Computed values

With r2SCAN, we obtain for Mn3Ga2Al intermetallic (P2/m) a unit cell volume of 81.04 Å³ and a number of atoms in the cell of 6. Calculations on K2AgF4 (C2/m) with SevenNet-l3i5 (machine-learned potential) yield a unit cell volume of 249.9 Å³ and a number of formula units Z of 2. Calculations on chalcopyrite ZnSiAs2 (I-42d) with PBEsol yield a unit cell volume (16 atoms) of 340.5 Å³. Calculations on Pt4Si7 (P-43m) with r2SCAN yield a unit cell volume of 184.7 Å³, a number of formula units Z of 1 and a volume per atom of 16.79 Å³. Calculations on the francium rubidium telluride FrRb3Te2 (P-4m2) with r2SCAN+rVV10 yield a unit cell volume of 320.9 Å³ and a number of atoms in the cell of 6. With PET-OMat-S (machine-learned potential), we obtain for LaAg2Ga2 intermetallic (I4/mmm) a unit cell volume of 215.5 Å³, a number of formula units Z of 2 and a volume per atom of 21.55 Å³. With HSE06+D3(BJ), we obtain for the niobium tin sulfide NbSn2S6 (C2/m) a unit cell volume (Z = 2) of 376.6 Å³ and a volume per atom of 20.92 Å³. Calculations on LiCu3Be(BF4)F8 (P1) with r2SCAN+rVV10 yield a unit cell volume (Z = 1) of 194.8 Å³ and a volume per atom of 10.82 Å³. Calculations on β-divanadium nitride with r2SCAN yield a unit cell volume of 92.97 Å³ and a number of formula units Z of 3. With PBEsol, we obtain for the iron titanium bismuth oxide FeTi2BiO6 (I4mm) (remark: doubtful) a unit cell volume of 273.7 Å³ and a number of atoms in the cell of 20. With rVV10, we obtain for C28F14S2 (P-1) a unit cell volume of 1059 Å³, a number of atoms in the cell of 88 and a volume per atom of 12.04 Å³. With r2SCAN+rVV10, we obtain for Mg5TaO3N3 (P31m) a unit cell volume of 150.5 Å³, a number of atoms in the cell of 12 and a volume per atom of 12.54 Å³. Calculations on the lithium barium phosphide Li3BaP2 (C2/m) with r2SCAN yield a unit cell volume (Z = 4) of 473.0 Å³ and a volume per atom of 19.71 Å³. Calculations on La3ScIn2 intermetallic (Ibam) with r2SCAN yield a unit cell volume of 780.0 Å³ and a number of atoms in the cell of 24. Calculations on Pt5Sn (P-3m1) with PBE yield a unit cell volume (12 atoms) of 196.4 Å³. With RPBE, we obtain for Ge4Te3S (Pm-3m) a unit cell volume of 209.8 Å³, a number of formula units Z of 1 and a volume per atom of 26.23 Å³. With PBE, we obtain for Ga2NP (P3m1) a unit cell volume of 64.56 Å³, a number of formula units Z of 1 and a volume per atom of 16.14 Å³. With r2SCAN, we obtain for VSn intermetallic (I4/mmm) a unit cell volume (8 atoms) of 152.1 Å³ and a volume per atom of 19.01 Å³. Calculations on caesium pyrosulfate (Cm) with r2SCAN yield a unit cell volume (Z = 2) of 488.4 Å³. With SOGGA, we obtain for the yttrium lead oxide Y5Pb2O12 (C2/m) a unit cell volume (38 atoms) of 529.3 Å³ and a volume per atom of 13.93 Å³. Calculations on the zirconium hafnium carbide ZrHf3C4 (Pmmm) with PET-OMat-S (machine-learned potential) yield a unit cell volume of 101.3 Å³ and a number of formula units Z of 1. With TM, we obtain for BaSrNb2O6 (Fm-3m) a unit cell volume (40 atoms) of 540.1 Å³ and a volume per atom of 13.50 Å³. Calculations on AgSeO2F (P2_1/m) with r2SCAN yield a unit cell volume of 154.3 Å³ and a number of atoms in the cell of 10. Calculations on Pt3PdSi2 (Cm) with PET-OMat-S (machine-learned potential) (remark: doubtful) yield a unit cell volume of 188.2 Å³, a number of atoms in the cell of 12 and a volume per atom of 15.69 Å³.